Calculated properties

DFT-PBEsol run on CaLaPdZn2 [Imm2, #44] finished: unit cell volume (Z = 2) = 216.9 Å³, volume per atom = 21.69 Å³
DFT-r2SCAN run on CrTiZrN3 [I4mm, #107] finished: unit cell volume = 125.0 Å³, number of atoms in the cell = 12
DFT-r2SCAN run on chalcopyrite CuAlS2 [I-42d, #122] finished: unit cell volume (16 atoms) = 293.8 Å³
BEEF-vdW run on LaPtSbO6 [P312] finished: unit cell volume (9 atoms) = 129.8 Å³
DFT-PBEsol run on La2Pt2BiSb [P-4m2, #115] finished: unit cell volume (6 atoms) = 158.4 Å³
MACE-MPA-0 (machine-learned potential) run on NbTi3Si2Ge2 [Pmmm, #47] finished: unit cell volume (Z = 1) = 126.5 Å³, volume per atom = 15.81 Å³
PET-MAD-S 1.6 (machine-learned potential) run on Ru5Ir [P-62m, #189] finished: unit cell volume (6 atoms) = 81.85 Å³
DFT-PBEsol run on TiNbAlC [P-3m1, #164] finished: unit cell volume = 112.0 Å³, number of formula units Z = 2
DFT-PBEsol run on NiCuAl [Imm2, #44] finished: unit cell volume (6 atoms) = 70.35 Å³
WC run on K2Al2Se3S [P1, #1] finished: unit cell volume = 263.0 Å³, number of formula units Z = 1
DFT-r2SCAN run on Pd3Se2S4 [P2_1/c, #14] finished: unit cell volume = 380.7 Å³, number of atoms in the cell = 18
DFT-PBEsol run on AgAlSe2 [P-4m2] finished: unit cell volume (4 atoms) = 96.41 Å³